Computed values

crystal  symmetry  theory  result
niobium tungsten molybdenum selenide NbWMo$_{2}$Se$_{8}$  No. 187  rev-vdW-DF2  volume of the unit cell 250.3 Å³; number of atoms in the cell 12
As1 B7 O12  No. 14  r2SCAN  volume of the unit cell (80 atoms) 1052 Å³
Cu1 Ga1 Mg3 Pd1 Y3  No. 174  r2SCAN  volume of the unit cell (Z = 1) 197.2 Å³
O2 S1  No. 41  PET-MAD-S 1.6+D3(BJ) (machine-learned potential)  volume of the unit cell 211.9 Å³; number of atoms in the cell 12
lutetium zirconium nitride LuZr$_{2}$N$_{3}$  No. 164  r2SCAN  volume of the unit cell 74.31 Å³; number of formula units Z 1; volume per atom 12.38 Å³
PtSi3P2  P1  r2SCAN  volume of the unit cell (12 atoms) 205.8 Å³
copper silicide CuSi$_{2}$  No. 225  PET-OMat-S (machine-learned potential)  volume of the unit cell (12 atoms) 181.4 Å³; volume per atom 15.11 Å³
C3H8ON2F  P1  HSE06+D3  volume of the unit cell (60 atoms) 481.2 Å³